First-principles data

crystal	space group	case	method	remark	result
rhombohedral NiSc₂TiO₆ (nickel scandium titanium oxide)	R3	-	r2SCAN+U	-	principal EFG component V_zz at the Ni site -0.034 ×10²¹ V/m²; EFG asymmetry parameter η at the Ni site 0.00; abs(C_Q) for Ni 0.134 MHz; highest NQR transition frequency for Ni 0.067 MHz; principal EFG component V_zz at the Ti site 1.42 ×10²¹ V/m²; EFG asymmetry parameter η at the Ti site 0.00
cubic NiSnS (nickel tin sulfide)	P2₁3	-	hybrid DFT (HSE06)	-	theoretical band gap 0.13 eV
BiBrTe/SnS₂ heterobilayer	-	-	r2SCAN+rVV10 with HSE06 band edges	this method failed a lab check: barrier for holes	valence-band edge of the bottom layer above that of the top layer -1.413 eV
L10 FePt	-	(100) surface	DFT (r2SCAN)	-	surface energy per unit area 2.26 J/m²